Simulation summary

Compound & Symmetry & Case & Functional & Remark & Result & experimental value \\
\hline
SrCaSn2As2 & P4mm & - & r²SCAN+rVV10 & - & elastic stiffness constant C$_{11}$ 77.1 GPa; elastic stiffness constant C$_{12}$ 51.3 GPa; elastic stiffness constant C$_{13}$ 11.8 GPa; elastic stiffness constant C$_{33}$ 111 GPa; elastic stiffness constant C$_{44}$ 19.7 GPa; elastic stiffness constant C$_{66}$ 48.1 GPa & - \\
Rb1 S2 Yb1 & R$\bar{3}$m, no. 166 & - & r²SCAN+rVV10 & - & optical absorption per unit volume of a small spherical particle in water between 400 and 700 nm 2.7 μm²/μm³; optical absorption per unit volume of a small spherical particle in water between 700 and 1350 nm 3.7 μm²/μm³ & - \\
Mn7GaN2 & P4/mmm & (001) surface & DFT (r2SCAN) & - & surface energy γ 1.29 J m-2 & - \\
Y2CTe & P63/mmc & - & Boltzmann equation in the hybrid HSE06 & without scattering by electrons; metallic, and in good metals electrons carry most of the heat; the lattice part leaves out scattering by electrons, so may be too high & ratio of κ$_{L}$ along the most conductive direction to that along the least conductive at 300 K (Boltzmann transport, HSE06) 1.15; smallest principal value of the HSE06 BTE lattice thermal conductivity tensor at 300 K 5.17 W/(m·K); directionally averaged HSE06 κ$_{L}$ at 300 K 5.4 W/(m·K) & - \\
Fe2CuGe2 & Pnma & gap: HSE06, wavelength: 248, period: 100, width: 30, height: 150 & r²SCAN, with independent particles & - & refractive index n of the film at 248 nm 2.02; imaginary part of the film's refractive index at 248 nm 2.35 & - \\
Ca1 Ga6 Y1 & Pmm2, no. 25 & - & DFT (r2SCAN) & - & calcium electric field gradient (V$_{zz}$) 0.75 ×10²¹ V/m²; Ca quadrupolar asymmetry parameter η$_{Q}$ 0.20; absolute value of eQV_zz/h at the calcium nucleus 0.743 MHz; highest NQR transition frequency for Ca 0.158 MHz; yttrium electric field gradient (V$_{zz}$) -1.25 ×10²¹ V/m²; Y quadrupolar asymmetry parameter η$_{Q}$ 0.59 & - \\
Al2 Au7 Mg1 & I4/mmm, no. 139 & - & DFT (r2SCAN) & - & modulus of rigidity 28.0 GPa; Young's modulus (Y) 77.9 GPa; Poisson ratio (ν) 0.39; mass per unit volume 13.5 g/cc; bulk modulus of elasticity 120 GPa; universal elastic anisotropy index 0.98 & - \\
Al4 N1 P3 & P$\bar{4}$m2, no. 115 & - & PBEsol on HSE06 bands + SOC & - & orientation-averaged electron mobility at 300 K 755.4 cm²/(V s); mobility of electrons within the basal plane at T = 300 K 726.9 cm²/(V s); electron mobility along the c axis at 300 K 812.3 cm²/(V s); one-third of the trace of the hole mobility tensor at 300 K 105.2 cm²/(V s); basal-plane hole mobility at 300 K 124.0 cm²/(V s); hole mobility along the c axis at 300 K 67.50 cm²/(V s) & - \\
Mo3 Te3 Tl1 & P6$_{3}$/m, no. 176 & electrons as charge carriers & r²SCAN + SOC & The undoped crystal's own electrons and holes change the coefficient by 10 μV/K or more up to 10²⁰ per cm³ at 300 K, up to 10²¹ at 600 K and up to 10²¹ at 900 K, and the second set's often at heavier doping and lower temperature too. Those values, of which some even have their sign reversed, hang on the overlap, and on giving electrons and holes the same relaxation time. r2SCAN can close a real gap. HSE06 gives these bands no gap & absolute Seebeck coefficient S(T = 600 K) at doping level N = 1e+18 cm⁻³ 7 μV K⁻¹; absolute Seebeck coefficient S(T = 600 K) at doping level N = 1e+19 cm⁻³ 6 μV K⁻¹; absolute Seebeck coefficient S(T = 600 K) at doping level N = 1e+20 cm⁻³ 1 μV K⁻¹; absolute Seebeck coefficient S(T = 600 K) at doping level N = 1e+21 cm⁻³ -18 μV K⁻¹ & - \\
marrite (AgPbAsS$_{3}$) & - & substitutional F impurity at the S site (F$_\text{S}$), site 4e at 0.28 0.05 0.16, in the growth that favours it most & r²SCAN with HSE06 band edges & further charges may be stable & formation energy with the Fermi level at midgap 0.89 eV & - \\
Cs4 Pd2 Se1 Te3 & Cmc2$_{1}$, no. 36 & Cm order with 50% unlike pairs & DFT-PBEsol & - & effective mass of electrons 0.63 m_e & - \\
B4 Mn1 & Pnnm, no. 58 & dilute Cu impurity & DFT (r2SCAN) & - & enthalpy of dissolution per Cu atom 2.45 eV; copper solution energy E$_{sol}$ at saturation 2.45 eV; ΔV$_{rel}$(Cu) 7.0 Å³; solution enthalpy difference (at saturation minus from the element) 0.00 eV & - \\
Ba3CaTa2O9 & P-3m1 & +3% shear strain between [1-100] and [11-20] & DFT-PBEsol & - & frequency of the lowest Γ-point optical mode (negative values denote imaginary frequencies) -45.55 cm-1; relative permittivity ε$_{r}$ (electronic contribution, averaged over directions) 4.624; directionally averaged long-wavelength refractive index 2.150 & - \\
Ra$_{2}$NpCmO$_{6}$ & C2/m, no. 12 & - & DFT (r2SCAN) & - & nearest-neighbour Np–O distance 2.14 Å; nearest-neighbour distance d(Cm–O) 2.33 Å; nearest-neighbour Ra–O distance 2.80 Å & - \\
O9 Ta2 Te2 & P2$_{1}$/c, no. 14 & substitutional vanadium impurity at the Ta site, site 4e at 0.37 0.0 0.6, in the growth that favours it most & r²SCAN with HSE06 band edges & - & formation energy (charge -3, Fermi level at VBM) 11.41 eV; formation energy (charge -4, Fermi level at VBM) 15.66 eV & - \\
Bi7 Ca1 O24 Ti6 & P1, no. 1 & - & DFT (r2SCAN) & - & ΔE$_{hull}$ 15 meV per atom; cohesive energy per atom 5.39 eV atom⁻¹; mass per unit volume 7.44 g/cc; ΔE$_{f}$ with SOC -2.289 eV atom⁻¹ & - \\
Ti$_{3}$Al(0001)/BaCu$_{2}$S$_{2}$(100) interface & - & - & r²SCAN+rVV10 & - & minimum interfacial distance 2.40 Å; interfacial dipole -0.46 eV & - \\
Pd1 Pt3 Si4 & Pm, no. 6 & - & DFT (r2SCAN) & - & reflectance at 450 nm 46 %; reflectance at 550 nm 42 %; reflectance at 633 nm 42 %; reflectance at 650 nm 42 % & - \\
Ni4ZnAl3 & P4/mmm & - & DFT (r2SCAN) & - & Bader partial charge averaged over Ni sites -1.48 e; Bader partial charge averaged over Zn sites 0.20 e; Bader partial charge averaged over Al sites 1.90 e & - \\
Co4SnSe8 & F-43m & - & DFT (r2SCAN) & - & √⟨u²⟩ per Cartesian component for Co at 298 K 0.081 Å; √⟨u²⟩ per Cartesian component for Sn at 298 K 0.084 Å; √⟨u²⟩ per Cartesian component for Se at 298 K 0.086 Å & - \\
Cu1 O7 S2 & P$\bar{1}$, no. 2 & at 3 GPa & DFT-PBEsol & doubtful: the gap is so narrow that the bands may be inverted & reciprocal of the direction-averaged inverse hole effective mass 4.812 m_e & - \\
Ge5 La1 & Immm, no. 71 & - & DFT (r2SCAN) & - & (1/ρ)(dρ/dT) at 300 K 0.35 % per K; 77 K resistivity 7.7 uOhm cm; 8 nm wire resistivity at 300 K along the best of three axes 44 uOhm cm; current-weighted carrier mean free path ℓ (300 K) 3.5 nm; Drude scattering time τ at 300 K 3.4 fs; electronic thermal conductivity κ$_{e}$ at 300 K estimated using the Wiedemann-Franz law 20 W/(m·K) & - \\
Ba1 Nb1 O7 Sr1 Ta1 & P1, no. 1 & - & DFT (LDA) & doubtful: it includes the strain energy of another functional's geometry & formation energy -3.21 eV atom⁻¹ & - \\
Be12 V1 & I4/mmm, no. 139 & - & DFT (r2SCAN) & - & calculated energy gap 0.00 eV & band gap = 0 eV (a metal, no gap) \\